{"compound": "Ag2CuTaSe4 (silver copper tantalum selenide)", "space_group": "P-42m, tetragonal", "system": "gap: HSE06, wavelength: 198, period: 100, width: 30, height: 150", "method": "Meep, on r2SCAN+rVV10 with the gap of HSE06", "wire-grid polarisation extinction ratio for 198 nm light [dB]": 31.0, "wire-grid transmission for the passed polarisation at 198 nm [%]": 31}